compound  space group  theory  frequency of the lowest Γ-point optical mode (negative values denote imaginary frequencies) [cm-1]
calcium hexafluorosilicate  Fm-3m  vdW-DF-C09  -39.69